Simulation summary

GGA-PBEsol predicts that La3As2Se (No. 71) has a volumetric mass density of 6.36 g/cm^3, an E_hull (compound itself excluded from the hull) of -4 meV/atom and a Fermi-level density of states of 0.32 per eV per atom.
r2SCAN+rVV10 predicts that Ti5Sn3 (P63/mcm) has a volumetric mass density of 6.58 g/cm^3, an E_hull (compound itself excluded from the hull) of 1 meV/atom, a cohesive energy (E_coh) of 4.80 eV per atom and a Fermi-level density of states of 0.67 per eV per atom.
r²SCAN predicts that NbIn2O5 (No. 60) has a volumetric mass density of 6.19 g/cm^3, an E_hull (compound itself excluded from the hull) of 68 meV/atom and a cohesive energy (E_coh) of 5.38 eV per atom.
r²SCAN gives Sr2RuTaO6 (P21/c) a volumetric mass density of 7.29 g/cm^3, an E_hull (compound itself excluded from the hull) of 13 meV/atom and a cohesive energy (E_coh) of 6.24 eV per atom.
r²SCAN predicts that SnPtO4 (No. 10) (non-spin-polarized) has a volumetric mass density of 9.10 g/cm^3 and a cohesive energy (E_coh) of 4.60 eV per atom.
r²SCAN gives TaNaO2 (No. 194) a volumetric mass density of 9.05 g/cm^3, an E_hull (compound itself excluded from the hull) of 17 meV/atom and a cohesive energy (E_coh) of 6.12 eV per atom.
GGA-PBEsol gives GaTi3C (No. 221) a volumetric mass density of 5.36 g/cm^3, an E_hull (compound itself excluded from the hull) of 39 meV/atom and a Fermi-level density of states of 0.59 per eV per atom.
r2SCAN+U gives CeMnCl3F3 (Cc) a volumetric mass density of 3.31 g/cm^3 and an E_hull (compound itself excluded from the hull) of 118 meV/atom.
r²SCAN predicts that Sc4C3 (No. 220) has a volumetric mass density of 3.84 g/cm^3 and a cohesive energy (E_coh) of 6.21 eV per atom.
r2SCAN+rVV10 predicts that amorphous Si29Se40Te31 (remark: a learned potential made the glass) has a gravimetric density of 3.821 g/cm^3, an E of 12.334 GPa, an average coordination number of 2.593, a mean nearest-neighbour bond distance of 2.408 Å and a ΔE_form of -0.225 eV per atom.
r²SCAN gives NiSi (P6/mmm) a volumetric mass density of 5.71 g/cm^3, a cohesive energy (E_coh) of 4.99 eV per atom and a Fermi-level density of states of 0.424 per eV per atom. Measurements on NiSi (B31 (MnP type), Pnma) find a density of 5.86 g/cm³.
r²SCAN gives BiAg3Te3 (No. 148) a volumetric mass density of 7.54 g/cm^3, an E_hull (compound itself excluded from the hull) of 30 meV/atom and a cohesive energy (E_coh) of 2.66 eV per atom.
r²SCAN predicts that Y4Rh3Pd9 (Pm-3m) has a volumetric mass density of 9.92 g/cm^3, an E_hull (compound itself excluded from the hull) of 64 meV/atom, a cohesive energy (E_coh) of 5.10 eV per atom and a Fermi-level density of states of 0.65 per eV per atom.
GGA-PBEsol gives Ni3Mn3Y5Mg (No. 44) a volumetric mass density of 5.891 g/cm^3, a nearest-neighbor distance averaged over all atoms of 2.859 Å, an a of 4.753 Å, a b-axis lattice constant of 14.31 Å, a lattice parameter c of 6.712 Å and a mean distance d_avg of the 14 nearest atoms from the Y site of 3.114 Å.
r²SCAN predicts that RhPrGe3 (No. 107) has a volumetric mass density of 7.83 g/cm^3, an E_hull (compound itself excluded from the hull) of -20 meV/atom and a Fermi-level density of states of 0.29 per eV per atom.
r2SCAN+rVV10 predicts that CeSiI (No. 164) has a volumetric mass density of 5.57 g/cm^3.
r²SCAN gives amorphous Cu-La (49 at.% La, balance Cu) (remark: a learned potential made the glass) a specific mass of 6.87 g/cm^3.
r2SCAN+rVV10 predicts that MoY6H6O6 (No. 148) has a volumetric mass density of 4.84 g/cm^3, an E_hull (compound itself excluded from the hull) of 155 meV/atom and a cohesive energy (E_coh) of 5.57 eV per atom.
r2SCAN+rVV10 predicts that BeGaAsTe (P2221) has a volumetric mass density of 5.19 g/cm^3, an E_hull (compound itself excluded from the hull) of 24 meV/atom and a cohesive energy (E_coh) of 3.54 eV per atom.
r2SCAN+rVV10 gives amorphous Zr-Ge-Te-O (cation ratio Zr:Ge:Te = 32:5:63) (remark: a learned potential made the glass) a specific mass of 5.22 g/cm^3.
r²SCAN gives Zn3In2N4 (P42/nmc) a volumetric mass density of 6.63 g/cm^3, a cohesive energy (E_coh) of 3.05 eV per atom and a Fermi-level density of states of 0.01 per eV per atom.
r2SCAN+U predicts that CsBa2UO5 (Immm) has a volumetric mass density of 6.60 g/cm^3.
r2SCAN+rVV10 predicts that CrZn2S4 (No. 12) has a volumetric mass density of 3.91 g/cm^3, an E_hull (compound itself excluded from the hull) of 176 meV/atom and a cohesive energy (E_coh) of 3.56 eV per atom.
r²SCAN predicts that HfInPd2 (No. 123) has a volumetric mass density of 11.61 g/cm^3, a nearest-neighbor distance averaged over all atoms of 2.831 Å, an a of 3.369 Å, a lattice parameter c of 6.379 Å and a mean distance d_avg of the 8 nearest atoms from the Hf site of 2.793 Å.
r²SCAN gives VO5As (No. 9) a volumetric mass density of 3.34 g/cm^3, an E_hull (compound itself excluded from the hull) of 72 meV/atom and a cohesive energy (E_coh) of 4.90 eV per atom.
r²SCAN predicts that amorphous Zr67B22Nb11 (remark: a learned potential made the glass) has a gravimetric density of 6.486 g/cm^3 and a ΔE_form of -0.104 eV per atom.
r²SCAN predicts that RuW (No. 51) (non-spin-polarized) has a volumetric mass density of 16.07 g/cm^3, a cohesive energy (E_coh) of 7.03 eV per atom and a Fermi-level density of states of 0.967 per eV per atom.
r²SCAN gives SnCdCu2Te4 (No. 121) a volumetric mass density of 5.96 g/cm^3, an E_hull (compound itself excluded from the hull) of 10 meV/atom and a cohesive energy (E_coh) of 2.92 eV per atom. Experiment gives SnCdCu2Te4 (I-42m) a density of 6.127 g/cm³ (stannite, 300 K, X-ray).
r2SCAN+rVV10 predicts that WSn8Hg7Ag16Se32 (No. 1) has a volumetric mass density of 6.43 g/cm^3, an E_hull (compound itself excluded from the hull) of 65 meV/atom and a cohesive energy (E_coh) of 3.02 eV per atom.
r²SCAN predicts that YLiF4 (No. 125) has a volumetric mass density of 4.06 g/cm^3, an E_hull (compound itself excluded from the hull) of 17 meV/atom and a cohesive energy (E_coh) of 5.58 eV per atom. In experiments on YLiF4 (I41/a), the density is 3.98 g/cm³ (single crystal, 300 K).
r²SCAN predicts that VNbO2Cl4 (No. 1) has a volumetric mass density of 3.21 g/cm^3, an E_hull (compound itself excluded from the hull) of 96 meV/atom and a cohesive energy (E_coh) of 4.72 eV per atom.
r2SCAN0 gives GaCa8Sr23O32 (No. 123) a volumetric mass density of 4.72 g/cm^3.